First-principles data

formula  symmetry  theory  result
monoclinic Y4B  P2/m  r2SCAN  unit-cell volume 555.4 Å³; number of atoms in the cell 20
tetragonal SrYbBe4N4  I422  HSE06  unit-cell volume (20 atoms) 224.6 Å³; volume per atom 11.23 Å³
cubic CuHf4S8  F-43m  r2SCAN  unit-cell volume 1101 Å³; number of formula units Z 4
WPt  Pmma  MACE-MPA-0 (machine-learned potential)  unit-cell volume 61.49 Å³; number of atoms in the cell 4; volume per atom 15.37 Å³
tetragonal BaCdPt  P4/nmm  r2SCAN  unit-cell volume (6 atoms) 164.1 Å³
rhombohedral Si3Ge11  R3m  PET-OMAD-S (machine-learned potential)  unit-cell volume (hexagonal axes, Z = 3) 927.5 Å³
Ca2La4Pd3Pt3  I4/mmm  PET-OMat-S (machine-learned potential)  unit-cell volume (Z = 2) 574.9 Å³; volume per atom 23.96 Å³
ThCr2Si2-type BaCo2As2  -  r2SCAN  unit-cell volume (Z = 2) 197.7 Å³; volume per atom 19.77 Å³
delta′-niobium nitride  -  PBEsol  unit-cell volume (Z = 2) 42.46 Å³; volume per atom 10.62 Å³
CoIr3  Pm-3m  OFR2  unit-cell volume 52.88 Å³; number of formula units Z 1
trigonal Ni8Rh4GeSb8Te7  P3m1  r2SCAN  unit-cell volume 582.4 Å³; number of formula units Z 1; volume per atom 20.80 Å³
Ga6AlAsSb6  Imm2  HISS+SOC  unit-cell volume 769.2 Å³; number of atoms in the cell 28
alpha-yttrium  -  B3LYP  unit-cell volume (2 atoms) 68.36 Å³
tetragonal Mo4N3  I4/mmm  PBEsol  unit-cell volume (14 atoms) 150.2 Å³; volume per atom 10.73 Å³
tetragonal VMnAl  I4mm  HISS  unit-cell volume (Z = 2) 74.36 Å³
rock-salt barium oxide  -  PET-MAD-S 1.6 (machine-learned potential)  unit-cell volume 170.1 Å³; number of atoms in the cell 8
tetragonal Mn4Al3GaGe4  I4mm  PBEsol  unit-cell volume 345.3 Å³; number of formula units Z 2; volume per atom 14.39 Å³
Heusler Ru2TiSn  Fm-3m  HSE06  unit-cell volume 241.0 Å³; number of formula units Z 4
Ca4Al6WO16  I-43m  BLYP  unit-cell volume 858.6 Å³; number of atoms in the cell 54; volume per atom 15.90 Å³
WRh2  Immm  PET-OMat-S (machine-learned potential)  unit-cell volume 87.91 Å³; number of atoms in the cell 6
tetragonal RbAuO  I4/mmm  r2SCAN  unit-cell volume (24 atoms) 577.9 Å³
rhombohedral Na4BaBi2  R-3m  PET-MAD-S 1.6 (machine-learned potential)  unit-cell volume (hexagonal axes) 697.9 Å³; number of atoms in the cell 21
tetragonal LaScN2  P4/mmm  LDA  unit-cell volume (4 atoms) 58.65 Å³
rhombohedral ZnB2ZrO6  R-3  PBE  unit-cell volume (hexagonal axes, 30 atoms) 307.8 Å³; volume per atom 10.26 Å³